DFT results

Task: estimate the r2SCAN meta-GGA result for Sm2Ru5Ga9 [I4/mmm].
Answer: reflectance (450 nm) 45 %, reflectance (550 nm) 49 %, reflectance (633 nm) 49 % and reflectance (650 nm) 50 %

Q: What does r2SCAN+rVV10 give for La5Te5S [C2/m]?
A: The reflectance (450 nm) is 24 %, the reflectance (550 nm) is 22 %, the reflectance (633 nm) is 19 % and the reflectance (650 nm) is 17 %.

Task: estimate the r2SCAN meta-GGA result for Ca8LaPd6 [R-3].
Answer: reflectance (450 nm) 39 %, reflectance (550 nm) 52 %, reflectance (633 nm) 58 % and reflectance (650 nm) 58 %

Task: estimate the r2SCAN meta-GGA result for ScNi2In2 [P4/nmm].
Answer: reflectance (450 nm) 51 %, reflectance (550 nm) 55 %, reflectance (633 nm) 56 % and reflectance (650 nm) 55 %

Q: What does r2SCAN meta-GGA give for Mg4ZnTa3N8 [R-3m]?
A: The reflectance (450 nm) is 29 %, the reflectance (550 nm) is 21 %, the reflectance (633 nm) is 20 % and the reflectance (650 nm) is 19 %.

Task: estimate the r2SCAN meta-GGA result for B2 ZrPt.
Answer: reflectance (450 nm) 19 %, reflectance (550 nm) 62 %, reflectance (633 nm) 72 % and reflectance (650 nm) 73 %

Task: estimate the r2SCAN meta-GGA result for Y2AgGa [Amm2].
Answer: reflectance (450 nm) 39 %, reflectance (550 nm) 54 %, reflectance (633 nm) 58 % and reflectance (650 nm) 57 %

Q: What does r2SCAN meta-GGA give for ZrRh5As [P4/mmm]?
A: The reflectance (450 nm) is 57 %, the reflectance (550 nm) is 54 %, the reflectance (633 nm) is 51 % and the reflectance (650 nm) is 51 %.

Q: What does r2SCAN meta-GGA give for Hf3Fe2Zn3 [P-62m]?
A: The reflectance (450 nm) is 54 %, the reflectance (550 nm) is 54 %, the reflectance (633 nm) is 59 % and the reflectance (650 nm) is 60 %.

Task: estimate the r2SCAN meta-GGA result for Mo4Rh3Ir2 [C2/m].
Answer: reflectance (450 nm) 67 %, reflectance (550 nm) 67 %, reflectance (633 nm) 68 % and reflectance (650 nm) 68 %

Task: estimate the r2SCAN meta-GGA result for CaSc3S4 [Cmmm].
Answer: reflectance (450 nm) 4 %, reflectance (550 nm) 40 %, reflectance (633 nm) 64 % and reflectance (650 nm) 68 %

Q: What does r2SCAN meta-GGA give for SmMgPt [P-62m]?
A: The reflectance (450 nm) is 51 %, the reflectance (550 nm) is 59 %, the reflectance (633 nm) is 56 % and the reflectance (650 nm) is 54 %.

Q: What does r2SCAN meta-GGA give for NaPd5As2 [Immm]?
A: The reflectance (450 nm) is 47 %, the reflectance (550 nm) is 51 %, the reflectance (633 nm) is 54 % and the reflectance (650 nm) is 55 %.

Q: What does r2SCAN meta-GGA give for Yb2Au [Pnma]?
A: The reflectance (450 nm) is 62 %, the reflectance (550 nm) is 59 %, the reflectance (633 nm) is 58 % and the reflectance (650 nm) is 57 %.

Q: What does r2SCAN meta-GGA give for Y4N3F [Cmmm]?
A: The reflectance (450 nm) is 11 %, the reflectance (550 nm) is 35 %, the reflectance (633 nm) is 59 % and the reflectance (650 nm) is 62 %.

Q: What does r2SCAN meta-GGA give for Ta5W4Cr [P4/mmm]?
A: The reflectance (450 nm) is 50 %, the reflectance (550 nm) is 48 %, the reflectance (633 nm) is 52 % and the reflectance (650 nm) is 54 %.

Q: What does r2SCAN meta-GGA give for Pd12In3Ge [P4/mmm]?
A: The reflectance (450 nm) is 62 %, the reflectance (550 nm) is 66 %, the reflectance (633 nm) is 68 % and the reflectance (650 nm) is 67 %.

Task: estimate the r2SCAN meta-GGA result for Y5AsP4 [Immm].
Answer: reflectance (450 nm) 34 %, reflectance (550 nm) 34 %, reflectance (633 nm) 37 % and reflectance (650 nm) 37 %

Q: What does r2SCAN meta-GGA give for NiIr2Zn5 [I4/mmm]?
A: The reflectance (450 nm) is 50 %, the reflectance (550 nm) is 61 %, the reflectance (633 nm) is 65 % and the reflectance (650 nm) is 64 %.

Task: estimate the r2SCAN meta-GGA result for La6Mg23C [Fm-3m].
Answer: reflectance (450 nm) 65 %, reflectance (550 nm) 69 %, reflectance (633 nm) 72 % and reflectance (650 nm) 72 %

Q: What does r2SCAN meta-GGA give for LaPd15Bi4 [P4/mmm]?
A: The reflectance (450 nm) is 60 %, the reflectance (550 nm) is 60 %, the reflectance (633 nm) is 64 % and the reflectance (650 nm) is 64 %.

Task: estimate the r2SCAN meta-GGA result for Mg2Ag6Zn [P42/mnm].
Answer: reflectance (450 nm) 64 %, reflectance (550 nm) 74 %, reflectance (633 nm) 91 % and reflectance (650 nm) 92 %

Task: estimate the r2SCAN+rVV10 result for Ba2NiAs3 [Fmmm].
Answer: reflectance (450 nm) 36 %, reflectance (550 nm) 42 %, reflectance (633 nm) 42 % and reflectance (650 nm) 42 %

Q: What does r2SCAN meta-GGA give for La2MgAu3Ga4 [P-4m2]?
A: The reflectance (450 nm) is 50 %, the reflectance (550 nm) is 53 %, the reflectance (633 nm) is 54 % and the reflectance (650 nm) is 53 %.